Task: estimate the HSE result for Rb2MgMnF6 [P4/mmm, No. 123].
Answer: band gap narrowing due to parallel spin alignment (HSE06) 0.90 eV and E_g (HSE06, FM) 5.12 eV

Task: estimate the HSE result for Ruddlesden–Popper potassium tetrafluoronickelate(II).
Answer: band gap narrowing due to parallel spin alignment (HSE06) 0.99 eV and E_g (HSE06, FM) 5.35 eV

Q: What does HSE give for MnI2 (manganese(II) iodide) [P42/nmc, No. 137]?
A: The band gap narrowing due to parallel spin alignment (HSE06) is 0.62 eV and the E_g (HSE06, FM) is 3.27 eV.

Task: estimate the HSE result for CsHgFeF6 [F-43m, No. 216].
Answer: band gap narrowing due to parallel spin alignment (HSE06) 0.27 eV and E_g (HSE06, FM) 3.74 eV

Q: What does HSE give for LiFeF4 [P2/c]?
A: The band gap narrowing due to parallel spin alignment (HSE06) is 0.28 eV and the E_g (HSE06, FM) is 4.97 eV.

Task: estimate the HSE result for Sr2Mn2O5 [Pbam, No. 55].
Answer: band gap narrowing due to parallel spin alignment (HSE06) 1.62 eV and E_g (HSE06, FM) 1.54 eV